Simulation summary

cubic RbMgBO3 (space group P213) by DFT-HSE06 => unit cell volume 336.5 Å³, number of formula units Z 4
tetragonal Hf3Ru2Tl2 (space group I4/mmm) by DFT-r2SCAN => unit cell volume 282.1 Å³, number of formula units Z 2, volume per atom 20.15 Å³